Computed values

Calculations on orthorhombic calcium tin telluride CaSn4Te5 [Immm] with r2SCAN+rVV10 yield a mh* (∥ b) of 0.062 m₀, a hole mass along the a-axis of 0.083 m₀ and a mh* (∥ c) of 0.20 m₀.

With r2SCAN+U, we obtain for CoSn(SO4)2 [P-1] an effective mass of holes in a direction inclined at 10° to [1−11] of 1.7 m₀, an effective mass of holes in a direction inclined at 14° to [1−1−1] of 3.6 m₀ and an effective mass of holes in a direction inclined at 6° to [110] of 17 m₀.

Calculations on Cs3KCd2Cl8 [P-3m1] with r2SCAN+rVV10 yield a hole effective mass in the ab plane of 2.8 m₀ and a mh* (∥ c) of 13 m₀.

Calculations on triclinic C6H12CaO12S2 [P-1] with r2SCAN+rVV10 yield a hole effective mass at 8° from the c axis of 4.4 m₀ and an effective mass of holes at 8° to the bc-plane normal of 32 m₀.

With r2SCAN+rVV10, we obtain for triclinic C16H16NO2Ru [P-1] a hole effective mass mh* at 10° from [100] of 7.3 m₀ and a hole effective mass mh* at 12° from [010] of 39 m₀.

Calculations on trigonal rubidium sodium cerium fluoride RbNaCeF6 [P-31c] with r2SCAN yield a hole effective mass in the ab plane of 20 m₀ and a mh* (∥ c) of 42 m₀.

With r2SCAN, we obtain for monoclinic sodium cobalt zirconium selenide NaCoZrSe3 [P21/m] a mh* (∥ b) of 1.6 m₀, a hole effective mass along [101] of 2.1 m₀ and an effective mass of holes in a direction inclined at 9° to [10−1] of 17 m₀.

Calculations on triclinic C14H11FN2OS [P-1] with r2SCAN+rVV10 yield an effective mass of holes in a direction inclined at 18° to [10−1] of 8.1 m₀ and an effective mass of holes in a direction inclined at 28° to [101] of 21 m₀.

Calculations on tetragonal silver aluminum chloride Ag5AlCl8 [I-4m2] with r2SCAN+rVV10 yield a hole effective mass in the ab plane of 2.6 m₀ and a mh* (∥ c) of 2.1 m₀.

Calculations on monoclinic lutetium uranium oxide Lu3U2O10 [C2/m] with r2SCAN+U yield a hole eff. mass (3° from ab-plane normal) of 4.5 m₀ and a mh* (∥ b) of 8.1 m₀.

Calculations on triclinic barium indium fluoride Ba2InF8 [P-1] with r2SCAN yield an effective mass of holes in a direction inclined at 18° to [1−10] of 3.5 m₀, an effective mass of holes in a direction inclined at 8° to [110] of 7.5 m₀ and a hole eff. mass (2° from ab-plane normal) of 49 m₀.

With r2SCAN+rVV10, we obtain for GeSb2Se4 [R3m] a hole effective mass in the ab plane of 0.23 m₀ and a mh* (∥ c) of 0.43 m₀.